ScMgIr4 (space group F-43m) was studied in r2SCAN, where its mean atoms-in-molecules (AIM) charge on Sc equals 1.71 e, its mean atoms-in-molecules (AIM) charge on Mg equals 1.66 e and its mean atoms-in-molecules (AIM) charge on Ir equals -0.84 e.
Within r2SCAN, PrGa2 (space group P6/mmm, #191) is found to have a mean atoms-in-molecules (AIM) charge on Pr of 1.47 e and a mean atoms-in-molecules (AIM) charge on Ga of -0.73 e.
Nb6Mo5Pt (space group Immm, #71) was studied in r2SCAN, where its mean atoms-in-molecules (AIM) charge on Nb equals 0.74 e, its mean atoms-in-molecules (AIM) charge on Mo equals -0.53 e and its mean atoms-in-molecules (AIM) charge on Pt equals -1.78 e.
Ca2Rh2Sn (space group Immm, #71) was studied in r2SCAN, where its mean atoms-in-molecules (AIM) charge on Ca equals 1.35 e, its mean atoms-in-molecules (AIM) charge on Rh equals -1.28 e and its mean atoms-in-molecules (AIM) charge on Sn equals -0.13 e.
Within r2SCAN+rVV10, Zr2TeSe2 (space group Immm, #71) is found to have a mean atoms-in-molecules (AIM) charge on Zr of 1.73 e, a mean atoms-in-molecules (AIM) charge on Te of -1.01 e and a mean atoms-in-molecules (AIM) charge on Se of -1.23 e.
Nb2PdSn (space group P21/m, #11) was studied in r2SCAN, where its mean atoms-in-molecules (AIM) charge on Nb equals 0.33 e, its mean atoms-in-molecules (AIM) charge on Pd equals -0.79 e and its mean atoms-in-molecules (AIM) charge on Sn equals 0.13 e.
W2Rh3Ir3 (space group Amm2, #38) was studied in r2SCAN, where its mean atoms-in-molecules (AIM) charge on W equals 1.24 e, its mean atoms-in-molecules (AIM) charge on Rh equals -0.29 e and its mean atoms-in-molecules (AIM) charge on Ir equals -0.54 e.
Within r2SCAN, Pd3Cu2Au6 (space group P-1, #2) is found to have a mean atoms-in-molecules (AIM) charge on Pd of 0.00 e, a mean atoms-in-molecules (AIM) charge on Cu of 0.38 e and a mean atoms-in-molecules (AIM) charge on Au of -0.13 e.
Within r2SCAN, La2MgSn (space group P4/mmm) is found to have a mean atoms-in-molecules (AIM) charge on La of 0.94 e, a mean atoms-in-molecules (AIM) charge on Mg of 0.05 e and a mean atoms-in-molecules (AIM) charge on Sn of -1.93 e.
Nb2Pd9Cu (space group P4/mmm, #123) was studied in r2SCAN, where its mean atoms-in-molecules (AIM) charge on Nb equals 1.53 e, its mean atoms-in-molecules (AIM) charge on Pd equals -0.37 e and its mean atoms-in-molecules (AIM) charge on Cu equals 0.23 e.
Within r2SCAN, Ti4In (space group Immm, #71) is found to have a mean atoms-in-molecules (AIM) charge on Ti of 0.32 e and a mean atoms-in-molecules (AIM) charge on In of -1.28 e.
Within r2SCAN+rVV10, Fr4HgAs2 (space group R-3m, #166) is found to have a mean atoms-in-molecules (AIM) charge on Fr of 0.69 e, a mean atoms-in-molecules (AIM) charge on Hg of -0.35 e and a mean atoms-in-molecules (AIM) charge on As of -1.20 e.